Calculated properties

## Cu<sub>2</sub>YO<sub>4</sub> (space group No. 15)
Boltzmann equation in the hybrid HSE06 results
share of the lattice thermal conductivity that is tunnelling between modes in HSE06 at 300 K: 2.26 %
mean width of the phonons, as a share of their frequency, in HSE06 at 300 K: 1.0 %